## langasite-type STGS
r²SCAN+D4 results
calculated E_g (direct): 4.81 eV

## C14H10N2 (space group P2_1/c)
r²SCAN+rVV10 results
calculated E_g (direct): 2.73 eV

## SrLuCuTeSe2 (space group Cmcm)
r²SCAN+rVV10 results
calculated E_g (direct): 1.14 eV
calculated band gap with SOC: 0.97 eV

## sodium terbium plutonium telluride Na2TbPuTe4 (space group P2/m)
HSE results
remark: 4f levels left out
calculated E_g (direct): 1.75 eV

## H3PO4 (phosphoric acid) (space group P2_1/c)
HSE results
calculated E_g (direct): 7.87 eV